{"formula": "AsFTe", "sg": "#156", "xc": "BEEF-vdW", "heat of formation [eV atom⁻¹]": -0.86}
{"formula": "ilmenite-type MnO3Zn", "xc": "DFT-r2SCAN", "heat of formation [eV atom⁻¹]": -1.89}
{"formula": "Eu3In2P4", "sg": "Pnnm", "xc": "HSE06+D3", "heat of formation [eV atom⁻¹]": -1.02}
{"formula": "AlRh4Sc3", "sg": "#123", "xc": "DFT-r2SCAN", "heat of formation [eV atom⁻¹]": -1.09}
{"formula": "GeBi2Sb2Se7", "sg": "P-3m1", "xc": "DFT-HSE06", "remark": "doubtful: it includes the strain energy of another functional's geometry", "heat of formation [eV atom⁻¹]": -0.28}
{"formula": "Ag2InGaS4", "sg": "I-42m", "xc": "DFT-r2SCAN", "heat of formation [eV atom⁻¹]": -0.59}
{"formula": "AlGe8Sb", "sg": "R3m", "xc": "r2SCAN+rVV10", "heat of formation [eV atom⁻¹]": 0.00}
{"formula": "AlAsPSc", "sg": "#8", "xc": "DFT-PBEsol", "heat of formation [eV atom⁻¹]": -0.63}
{"formula": "Al4InP5", "sg": "#119", "xc": "DFT-PBEsol", "heat of formation [eV atom⁻¹]": -0.50}
{"formula": "V(OH)3", "sg": "P-1", "xc": "r2SCAN+U", "heat of formation [eV atom⁻¹]": -1.63}
{"formula": "Ag2Cl9Cs3Pb", "sg": "#164", "xc": "r2SCAN+rVV10", "heat of formation [eV atom⁻¹]": -1.54}
{"formula": "BGa5InP7", "sg": "#160", "xc": "PET-OMAD-S (machine-learned potential)", "heat of formation [eV atom⁻¹]": -0.24}